Simulation summary

Crystal & Space group & Method & Result \\
\hline
Ga3Al3Te2SeS3 & P31m & rVV10 & unit cell volume 311.5 Å³; number of atoms in the cell 12; volume per atom 25.96 Å³ \\
V3YBa2O8 & Cmmm, No. 65 & PBE+U & conventional cell volume 381.6 Å³; number of atoms in the cell 28 \\
Mo6N & P-31m, No. 162 & SCAN & volume of the unit cell 99.68 Å³; number of formula units Z 1 \\
Zn2Cu4Ni3 & C2/m, No. 12 & r2SCAN & unit-cell volume 205.0 Å³; number of atoms in the cell 18 \\
CuInHfSe2S & Cmcm & r2SCAN & volume of the conventional unit cell (Z = 4) 534.7 Å³ \\
In3AlP3Sb & Amm2 & PBE & conventional cell volume 352.8 Å³; number of formula units Z 2 \\
Ca2SrTe3 & P-3m1, No. 164 & optB88-vdW & cell volume 204.0 Å³; number of formula units Z 1 \\
double perovskite Ba2ScTaO6 & Fm-3m & PBEsol & unit cell volume (40 atoms) 551.2 Å³; volume per atom 13.78 Å³ \\
CuNaO & I4/mmm, No. 139 & LDA+U & cell volume 341.9 Å³; number of atoms in the cell 24 \\
Tl2H2I3Br & Fmm2, No. 42 & HSE06 & volume of the unit cell (32 atoms) 1096 Å³; volume per atom 34.26 Å³ \\
SnAuPd4 & C2/m, No. 12 & PBEsol & conventional cell volume 188.5 Å³; number of atoms in the cell 12 \\
Hf2CAs & P63/mmc, No. 194 & r2SCAN & volume of the conventional unit cell (8 atoms) 126.6 Å³ \\
Fe3OsTa4 & P4/mmm, No. 123 & PET-OMat-S (machine-learned potential) & cell volume (8 atoms) 120.0 Å³; volume per atom 15.00 Å³ \\
NHF6 & R3m, No. 160 & r2SCAN+rVV10 & unit cell volume (hexagonal axes) 291.6 Å³; number of formula units Z 3; volume per atom 12.15 Å³ \\
FeMnK2C6N6 & Fm-3m, No. 225 & r2SCAN & cell volume (64 atoms) 1140 Å³; volume per atom 17.81 Å³ \\
BiBa6B3S12 & P21/c, No. 14 & LAK & volume of the conventional unit cell (88 atoms) 2372 Å³ \\